Calculated properties

Q: What does r2SCAN meta-GGA give for YLu<sub>3</sub>Sb<sub>2</sub>Se<sub>2</sub> (Cm) (in the YLu<sub>3</sub>Sb<sub>2</sub>Te<sub>2</sub> lattice)?
A: The lowest optical phonon at the zone centre (negative if imaginary) is 53.21 cm⁻¹.

Task: estimate the LAK result for Au<sub>2</sub>Cu<sub>3</sub> (R-3m).
Answer: volume 16.1 Å³ per atom

Task: estimate the r2SCAN meta-GGA result for a sheet of B2NP (on the lattice of B2NAs).
Answer: mean distance to the nearest neighbour 1.572 Å, height between the outermost atoms 1.836 Å and mean distance from the P site to its 3 nearest neighbours 1.899 Å

Q: What does r2SCAN meta-GGA give for paraelectric LiNbO3 (R-3c)?
A: The electron density of states mass is 2.5 m_e, the effective density of conduction states at 300 K is 1e+20 per cm³, the distance to the next conduction band is 0.00 eV, the hole mass is 2.7 m_e, the hole density of states mass is 7.6 m_e and the effective density of valence states at 300 K is 5.2e+20 per cm³.

Task: estimate the r2SCAN meta-GGA result for Sc<sub>7</sub>Cu<sub>2</sub>Se<sub>2</sub> (Imm2).
Answer: net magnetic moment 0.20 μB per atom

Q: What does GGA-PBEsol give for Ir<sub>4</sub>Rh<sub>5</sub>Ni (P4/mmm) (ε_[001] = -1%, uniaxial)?
A: The density of states within about 0.2 eV of the Fermi level is 1.220 states/eV per atom, the energy relative to the unstrained cell is 1.453 meV/atom and the uniaxial stress, positive in tension is -3.390 GPa.

Task: estimate the r2SCAN meta-GGA result for Mg<sub>2</sub>Zn<sub>2</sub>Ga (Immm).
Answer: electrons per atom (filled shells, Zn 3d) 10, band centre from the Fermi level (filled shells, Zn 3d) -8.11 eV, electrons per atom (filled shells, Ga 4s) 1.6, band centre from the Fermi level (filled shells, Ga 4s) -7.10 eV, electrons per atom (filled shells, Ga 4p) 3.7 and band centre from the Fermi level (filled shells, Ga 4p) -3.39 eV

Q: What does SevenNet-l3i5 (machine-learned potential) give for BaInGa<sub>2</sub>Ge (Imm2)?
A: The lowest optical phonon at the zone centre (negative if imaginary) is 23.63 cm⁻¹.

Q: What does r2SCAN meta-GGA give for TiNb<sub>3</sub>C<sub>2</sub>As<sub>2</sub> (P3m1)?
A: The mean Bader charge (Ti) is 1.58 e, the mean Bader charge (Nb) is 1.50 e, the mean Bader charge (C) is -1.90 e and the mean Bader charge (As) is -1.14 e.

Task: estimate the r2SCAN meta-GGA result for MgNiIr<sub>4</sub>Ga<sub>2</sub> (P4/mmm).
Answer: electrons per atom (filled shells, Ga 4p) 2.5 and band centre from the Fermi level (filled shells, Ga 4p) -4.59 eV

Task: estimate the r2SCAN+rVV10 result for NpB<sub>2</sub>O<sub>6</sub> (C2).
Answer: field gradient Vzz (B) 2.52 ×10²¹ V/m², field gradient's asymmetry (B) 0.41, quadrupole coupling size (B) 2.47 MHz and highest NQR line (B) 1.27 MHz

Q: What does r2SCAN meta-GGA give for Sc<sub>5</sub>TaC<sub>4</sub> (C2/m)?
A: The bulk modulus is 132 GPa.

Task: estimate the r2SCAN with HSE06's shift result for melt-quenched amorphous Y<sub>2</sub>O<sub>3</sub>-HfO<sub>2</sub>-TiO<sub>2</sub> (molar ratio 72.4:15.5:12.1) (remark: a learned potential made the glass).
Answer: calculated Tauc gap 4.498 eV and refractive index at 633 nm 2.023

Q: What does GGA-PBEsol give for LiO (P42/mnm) (at 12 GPa)?
A: The lowest optical phonon at the zone centre (negative if imaginary) is -108.1 cm⁻¹, the mean electronic relative permittivity is 2.839, the long-wavelength refractive index (mean over directions) is 1.685 and the birefringence (extraordinary less ordinary index) is -0.173.

Q: What does r2SCAN meta-GGA give for Rb2SnSi3O9 (P63/m) (at 600 K)?
A: The lattice thermal conductivity is 1.5 W/(m K), the isotopically pure lattice thermal conductivity is 1.5 W/(m K), the lattice thermal conductivity in 100 nm grains is 1.4 W/(m K), the lattice thermal diffusivity is 0.60 mm²/s, the isochoric heat capacity is 2.55 MJ/(m³ K) and the heat capacity weighted anharmonic linewidth percent of frequency is 5.5.

Q: What does r2SCAN+rVV10 give for a film of orthorhombic TiSi(210) on scheelite-type ZrGeO<sub>4</sub>(001) (remark: this method failed a lab check: work of separation)?
A: The work of separation is 1.33 J/m².